Calculated properties

With GGA-PBEsol, we obtain for In₅Al₃N₄As₄ in R3m a volume of the conventional unit cell (hexagonal axes) of 925.7 Å³ and a number of formula units Z of 3.
With r²SCAN, we obtain for Li₂ScInS₄ in P222₁ a volume of the unit cell of 365.5 Å³ and a number of atoms in the cell of 16.
Calculations on Sr2Hf(CN2)4 in C2/m with r²SCAN yield a unit cell volume (Z = 2) of 492.0 Å³ and a volume per atom of 16.40 Å³.
With PBE+U, we obtain for MnPdF₄ in I4/mcm a cell volume V (24 atoms) of 306.0 Å³.
Calculations on fcc cobalt metal with PET-OMat-S (machine-learned potential) yield a volume of the unit cell of 43.47 Å³ and a number of atoms in the cell of 4.
Calculations on BiCu4O4 in P1 with r²SCAN+rVV10 yield a unit cell volume (72 atoms) of 904.3 Å³.
Calculations on Li₂Ta₂SeS₃ in P3m1 with GGA-PBEsol yield a unit-cell volume of 126.5 Å³, a number of formula units Z of 1 and a volume per atom of 15.82 Å³.
With r²SCAN, we obtain for Sr₃La₃Ge₄ in Amm2 a volume of the unit cell (20 atoms) of 606.2 Å³ and a volume per atom of 30.31 Å³.